According to DFT (r2SCAN), trigonal LiCrS2 (P-3m1, No. 164) has an enthalpy of formation of -1.30 eV per atom.

According to PET-MAD-S 1.6 (machine-learned potential), a 2D slab of GaSe (gallium(II) selenide) (remark: doubtful: it includes the strain energy of another functional's geometry) has an enthalpy of formation of -0.67 eV per atom.

At the OFR2 level, hexagonal MnFe3 (P63/mmc, No. 194) (remark: doubtful) shows an enthalpy of formation of 0.12 eV per atom.

At the DFT (r2SCAN) level, monoclinic AgCd2GaTe4 (Pm, No. 6) shows an enthalpy of formation of -0.39 eV per atom.

At the PBE0 level, monoclinic Berthollet's salt (P21/m, No. 11) shows an enthalpy of formation of -0.70 eV per atom. In the lab, KClO3 (P21/m) shows a formation enthalpy of -389.1 kJ/mol (monoclinic, 298 K).

At the DFT (r2SCAN) level, orthorhombic CeMoN3 (Pnma, No. 62) shows an enthalpy of formation of -1.10 eV per atom.

According to DFT (r2SCAN), rhombohedral TlPr(SeO4)2 (R-3, No. 148) has an enthalpy of formation of -1.45 eV per atom.

According to PET-OMat-S (machine-learned potential), orthorhombic TaMo2WN4 (Amm2, No. 38) has an enthalpy of formation of -0.58 eV per atom.

According to hybrid DFT (HSE06), orthorhombic ordered TaMo0.5W1.5 (Cmmm, No. 65) has an enthalpy of formation of -0.06 eV per atom.

According to DFT (r2SCAN), CaMgAg (Cmcm) has an enthalpy of formation of -0.25 eV per atom.

According to DFT (r2SCAN), trigonal ScTc2O8Cl (P-3m1, No. 164) has an enthalpy of formation of -1.84 eV per atom.

At the r2SCAN+U+rVV10 level, rhombohedral In2GaCrBr6 (R-3, No. 148) shows an enthalpy of formation of -0.76 eV per atom.

According to PET-OMAD-S+D3(BJ) (machine-learned potential), triclinic AgLiCdSiSeS3 (P1, No. 1) has an enthalpy of formation of -0.72 eV per atom.

According to DFT (r2SCAN), Mn2FeNiN (P4/mmm) has an enthalpy of formation of -0.26 eV per atom.

At the hybrid DFT (HSE06) level, trirutile zinc tantalate shows an enthalpy of formation of -2.64 eV per atom.

At the DFT (r2SCAN) level, hexagonal Li2Au2GaGe (P-6m2, No. 187) shows an enthalpy of formation of -0.43 eV per atom.

According to DFT (r2SCAN), monoclinic YSb3Te6 (P21/m, No. 11) has an enthalpy of formation of -0.49 eV per atom.

According to RPA@PBEsol, cubic Fe3As (Pm-3n, No. 223) (remark: doubtful: it includes the strain energy of another functional's geometry) has an enthalpy of formation of -0.10 eV per atom.

According to r2SCAN+rVV10, monoclinic Tl2TcBr2F4 (C2/m, No. 12) has an enthalpy of formation of -1.79 eV per atom.

At the DFT-PBEsol level, rhombohedral ordered Rb1.5KLi0.5Sb (R-3m, No. 166) shows an enthalpy of formation of -0.43 eV per atom.

According to DFT (r2SCAN), orthorhombic GdIrCu (Imma, No. 74) has an enthalpy of formation of -0.56 eV per atom.

According to DFT (r2SCAN), FrAu3 (C2/m) has an enthalpy of formation of -0.24 eV per atom.

At the DFT (r2SCAN) level, HgAs2 (I4122) shows an enthalpy of formation of 0.03 eV per atom.

According to DFT (r2SCAN), monoclinic Sr8Cu4Mn6O15S4 (C2/m, No. 12) has an enthalpy of formation of -2.22 eV per atom.

According to r2SCAN+rVV10, α-tin monotelluride has an enthalpy of formation of -0.28 eV per atom. Measurements on SnTe (cubic, Fm-3m) find a formation enthalpy of -61.1 kJ/mol.

According to DFT (r2SCAN), monoclinic Li2CrTiSe4 (P2/m, No. 10) has an enthalpy of formation of -1.24 eV per atom.

According to BLYP, Mg2La3Cd (Amm2) (remark: doubtful: it includes the strain energy of another functional's geometry) has an enthalpy of formation of -0.11 eV per atom.

According to r2SCAN+D3(BJ), monoclinic AsSCl (P21/m, No. 11) has an enthalpy of formation of -0.46 eV per atom.

According to DFT (r2SCAN), orthorhombic Y6Mg5Si4 (Immm, No. 71) has an enthalpy of formation of -0.41 eV per atom.

At the DFT (r2SCAN) level, monoclinic MgAg5 (C2/m, No. 12) shows an enthalpy of formation of -0.08 eV per atom.

According to DFT (LDA), trigonal MgAu3In2 (P-3m1, No. 164) (remark: doubtful: it includes the strain energy of another functional's geometry) has an enthalpy of formation of -0.31 eV per atom.

At the r2SCAN+U level, monoclinic YCrF7 (P21/c, No. 14) shows an enthalpy of formation of -3.47 eV per atom.